Simulation summary

Formula, Symmetry, System, Method, Remark, ΔE_sub [eV]
orthorhombic SrCO3, "Imm2, #44", "Si_{C} center, site fraction 1/8", PET-OMat-S (machine-learned potential), -, -1.5
CaCu4As2, R-3m, "Zn substituting for Cu (next to 4 As and 6 Cu), 1 in 16", r2SCAN, -, 0.2
monoclinic TiBi4, "C2/c, #15", "Hf_{Ti} center, site fraction 1/6", PBEsol, -, 0.2
rhombohedral Ca3Sc3ZnS8, "R-3m, #166", "Te_{S} center (6-fold site), site fraction 1/16", HSE06, doubtful: it includes the strain energy of another functional's geometry, 2.3
trigonal YCr2O6, "P-31m, #162", "Ni_{Cr} center, site fraction 1/6", r2SCAN, -, 3.9
L12 PdCu3, "Pm-3m, #221", "Ta_{Pd} center, site fraction 1/8", AM05, doubtful: it includes the strain energy of another functional's geometry, 1.4